Computed values

r²SCAN+rVV10 run on La4InTe2Se (space group P2/m) finished: formation energy = -1.6 eV/atom
GGA-PBEsol run on Bi2CuFe3Sb2Te4 (space group P1), 2 + 2 superlattice (remark: not the ground state) finished: formation energy = 0.3 eV/atom
r2SCAN meta-GGA run on AlPO4-34 (space group R-3) finished: formation energy = -2.8 eV/atom; vs observed: AlPO4 (phase not stated): formation enthalpy -1733.8 kJ/mol, or -2.9949 eV/atom (single crystal, 298 K)
r2SCAN meta-GGA run on Ga4Al (space group I4/m) finished: formation energy = 0.1 eV/atom
r2SCAN meta-GGA run on vanadium tungsten carbide V4WC4 (space group I4/m) finished: formation energy = -0.5 eV/atom
r2SCAN meta-GGA run on La3YIr8 intermetallic (space group R3m) finished: formation energy = -0.8 eV/atom
optB88-vdW run on Ag2SrGeS3Se (space group P2_1) (remark: doubtful: it includes the strain energy of another functional's geometry) finished: formation energy = -0.9 eV/atom
PBE0 run on AlB2-type MgB2 (space group P6/mmm) finished: formation energy = -0.1 eV/atom; vs observed: formation enthalpy -13.3 kcal/mol, or -0.192 eV/atom (298 K)
r2SCAN meta-GGA run on ScFe4Al8 intermetallic (space group I4/mmm) finished: formation energy = -0.4 eV/atom
GGA-PBEsol run on lutetium nickel zinc silicide Lu2NiZnSi2 (space group Pmm2) (remark: doubtful: it relaxed to a cell whose proportions differ from the given one's by over 8%) finished: formation energy = -0.7 eV/atom
r2SCAN meta-GGA run on Zr2Co2FeNi intermetallic (space group C2/m) finished: formation energy = -0.3 eV/atom
r2SCAN meta-GGA run on Be2(BO3)I (space group R-3c) finished: formation energy = -2.4 eV/atom
r²SCAN+rVV10 run on Zn0.9Cd0.1SnAs2 (space group I-42d), random alloy finished: formation energy = -0.2 eV/atom
LAK run on Zr2La2GeO9 (space group C2/m) (remark: doubtful: it includes the strain energy of another functional's geometry) finished: formation energy = -3.4 eV/atom
GGA-PBEsol run on Mg2PdAl intermetallic (space group P6_3/mmc) finished: formation energy = -0.5 eV/atom
rVV10 run on yttrium scandium gallium nitride YSc3Ga2N6 (space group P2/m) finished: formation energy = -1.2 eV/atom
r2SCAN meta-GGA run on silver titanium chloride Ag2TiCl6 (space group R-3) finished: formation energy = -1.3 eV/atom
r2SCAN meta-GGA run on Ba2Cu3O4Cl2 (space group I4/mmm) finished: formation energy = -1.8 eV/atom
rSCAN run on copper silicide CuSi (space group Pm-3m) finished: formation energy = 0.4 eV/atom
SCAN+rVV10 run on Sb3Te2 (space group R-3m) (remark: doubtful: it includes the strain energy of another functional's geometry) finished: formation energy = 0.0 eV/atom
r2SCAN meta-GGA run on cobalt manganese sulfide CoMn2S4 (space group Fd-3m) finished: formation energy = -0.8 eV/atom
r²SCAN+D3(BJ) run on NiN2S2 (space group C2/m) finished: formation energy = -0.2 eV/atom
r2SCAN meta-GGA run on BaRh2Ga5 intermetallic (space group Immm) finished: formation energy = -0.6 eV/atom
vdW-DF-cx run on Ag4Sn (space group R-3m) finished: formation energy = 0.1 eV/atom
r²SCAN+rVV10 run on sodium indium gallium iodide NaInGaI3 (space group P2_1/m) finished: formation energy = -0.7 eV/atom
r2SCAN meta-GGA run on Ru8Y3CsGe4Si2As2 (space group P4mm) finished: formation energy = -0.6 eV/atom
r2SCAN meta-GGA run on SrPtAgAl5 intermetallic (space group Imm2) finished: formation energy = -0.5 eV/atom
PET-OMat-S (machine-learned potential) run on In5Sn3 (space group P4/mmm) (remark: doubtful: it relaxed to a cell whose proportions differ from the given one's by over 8%) finished: formation energy = 0.0 eV/atom
GGA-PBEsol run on PtNi2Pb (space group I-4m2) finished: formation energy = 0.1 eV/atom
HSE06 hybrid DFT run on strontium silver arsenide Sr2AgAs (space group R-3m) (remark: doubtful: it includes the strain energy of another functional's geometry) finished: formation energy = -0.8 eV/atom
GGA-PBEsol run on platinum nickel germanide Pt5Ni2Ge4 (space group P3m1) finished: formation energy = -0.3 eV/atom
r2SCAN meta-GGA run on magnesium manganese hafnium sulfide MgMnHfS4 (space group Imma) finished: formation energy = -1.5 eV/atom